First-principles data

Hole-type charge carriers in DyIrSi3 (I4mm) was studied in r2SCAN with spin–orbit coupling (remark: The undoped crystal's own electrons and holes change the coefficient by 10 μV/K or more up to 10²¹ per cm³ at 300 K, up to 10²¹ at 600 K and up to 10²¹ at 900 K, and the second set's often at heavier doping and lower temperature too. Those values hang on the overlap, and on giving electrons and holes the same relaxation time. In the DFT code and without spin-orbit coupling, HSE06 gives these bands no gap), where its thermopower at 900 K for a doping level of 1e+18 cm⁻³ equals 5 μV/K, its thermopower at 900 K for a doping level of 1e+19 cm⁻³ equals 5 μV/K, its thermopower at 900 K for a doping level of 1e+20 cm⁻³ equals 5 μV/K and its thermopower at 900 K for a doping level of 1e+21 cm⁻³ equals 6 μV/K.

Within r2SCAN+rVV10, the (10-10) surface plane of wurtzite BeTe (P63mc) (against: CdTe) is found to have a surface IE (semilocal DFT) of 5.34 eV and a surface electron affinity χ from a semilocal functional of 2.82 eV.

YBiIrO6 (P-31c) was studied in hybrid DFT (HSE06), where its calculated VBM–CBM gap equals 0.86 eV.

Within r2SCAN+rVV10 shifted to the HSE06 gap, ZnSbO2Cl (P21/m) is found to have a refractive index at 589 nm in a direction 30° from the a axis of 2.09, a refractive index along the b axis at 589 nm of 2.18 and an index of refraction at 589 nm for light polarized 24° from the c-axis of 2.22.

A random solid solution of Mn0.75Sc0.25IrSi (Pnma) was studied in DFT (r2SCAN), where its average volume per atom equals 14.7 Å³/atom.

Within GFN1-xTB (tight binding), a neutral Ge antisite on the Sn site (site 1 of 2) in Ge2Si5C5Sn2 (R3m) (supercell size: 42 atoms) is found to have a near-Fermi-level density of states (DOS, window half-width ≈ 0.4 eV) of 0.127 states/eV per atom.

BiGaO3 (P4mm) was studied in hybrid DFT (HSE06), where its calculated smallest valence-to-conduction band separation at the same k-point equals 3.81 eV, its calculated band gap with SOC equals 2.64 eV and its calculated smallest direct gap including spin–orbit coupling (SOC) equals 3.43 eV.

Within DFT (r2SCAN), LiBa2Cu3Sb4 (P-4m2) is found to have a Sb 5p electron count per atom (filled states) of 4.2 and an occupied Sb 5p band center relative to the Fermi level of -2.48 eV.

BaCoNbO5 (C2/c) was studied in hybrid DFT (HSE06), where its calculated smallest valence-to-conduction band separation at the same k-point equals 2.77 eV.

Within DFT (PBEsol), IrRhGe2 (P21/c) (2 + 2 superlattice) is found to have a near-Fermi-level density of states (DOS, window half-width ≈ 0.4 eV) of 0.501 states/eV per atom.

Pt on Si's site in β-Si3N4 (P63/m) was studied in DD-RSH-CAM, where its double acceptor level (-1/-2) above Ev equals 3.86 eV, its double acceptor level (-1/-2) below Ec equals 3.05 eV, its triple acceptor level (-2/-3) above Ev equals 4.33 eV, its triple acceptor level (-2/-3) below Ec equals 2.59 eV, its transition level (-3/-4) above Ev equals 5.24 eV and its transition level (-3/-4) below Ec equals 1.68 eV.

A random alloy of CaV0.25Sc1.75O4 (P21/c) was studied in r2SCAN+U, where its average volume per atom equals 11.6 Å³/atom.

Within DFT (r2SCAN), La2YSi2 (P4/mbm) is found to have an optical dielectric constant (real part, 633 nm) of 3.2 and an imaginary part of the dielectric function at 633 nm of 18.

Within vdW-DF-cx, a Zn substitutional on Ag (site 2 of 4) in AgVO3 (P1) (sublattice concentration 1/8) is found to have a net μ_spin per cell of 1 μB and a largest local spin magnetic moment μ_spin of 0.632 μB.

Within BEEF-vdW, Zr2Au4ZnAl (P-3m1) is found to have a formation enthalpy of -0.41 eV atom⁻¹.

HfSn2Te6 (P-3m1) was studied in rev-vdW-DF2, where its lowest zone-center optical phonon frequency (negative if imaginary) equals 14.32 cm-1.